Computed values

Q: What does r²SCAN+rVV10 give for ScBi2YO8 (P2/c)?
A: The magnetic moment is 0.00 μ_B/atom.